Simulation summary

NiGeTaO₆ (P4₂nm, #102) was studied in r2SCAN+U shifted to the HSE06 gap, where its theoretical E_onset − Eg equals 0.05 eV, its direct absorption onset at α = 10 μm⁻¹ equals 1.89 eV, its 589 nm absorption coefficient due to k-conserving transitions equals 11 per μm and its ideal solar cell efficiency for a 0.5 μm thick absorber with direct absorption only equals 27.3 %.
CoSi₆₄ (P-43m, #215) was studied in r²SCAN (remark: metallic, and in good metals electrons carry most of the heat), where its Pugh's ratio B/G equals 1.52, its speed of sound (longitudinal) equals 8.72 km s⁻¹, its S-wave velocity VS equals 5.16 km s⁻¹, its average elastic wave velocity vm equals 5.72 km s⁻¹, its Debye characteristic temperature equals 629 K and its κL,min equals 1.4 W/m-K.
Holes in Y₂CdGe₂ (P4/mbm, #127) was studied in r2SCAN + SOC (remark: The undoped crystal's own electrons and holes change the coefficient by 10 μV/K or more up to 10²¹ per cm³ at 300 K, up to 10²¹ at 600 K and up to 10²¹ at 900 K, and the second set's often at heavier doping and lower temperature too. Those values, of which some even have their sign reversed, hang on the overlap, and on giving electrons and holes the same relaxation time. r2SCAN can close a real gap. HSE06 gives these bands no gap), where its thermoelectric power (TEP) at 900 K with doping of 1e+18 per cubic centimetre equals 6 μV K⁻¹, its thermoelectric power (TEP) at 900 K with doping of 1e+19 per cubic centimetre equals 6 μV K⁻¹, its thermoelectric power (TEP) at 900 K with doping of 1e+20 per cubic centimetre equals 6 μV K⁻¹ and its thermoelectric power (TEP) at 900 K with doping of 1e+21 per cubic centimetre equals 8 μV K⁻¹.
Within r²SCAN, Sc₂NiGa (Fm-3m, #225) is found to have an interband ε2 at 3 eV of 13 and an interband ε2 at 5 eV of 8.6.
Cs₂CuAmCl₆ (Fm-3m, #225) was studied in r2SCAN+rVV10, where its shortest Cu–Cl bond length equals 2.49 Å, its shortest Am–Cl bond length equals 2.72 Å and its shortest Cs–Cl bond length equals 3.69 Å.
Within HSE06, Li₂GdScNb₂₀O₃₂ (P1, #1) is found to have a theoretical bandgap energy of 1.08 eV.
Within rigid-ion Morse (force field), MgTiO₃ (Cmcm, #63) is found to have a highest zone-center phonon frequency of the computed cell of 788.7 cm^-1.
Within r²SCAN, PdAuNiSn₂ (P3m1, #156) (-0.5% (10-10) biaxial strain) is found to have a lowest optical phonon frequency at Γ (imaginary shown as negative) of 56.24 cm^-1.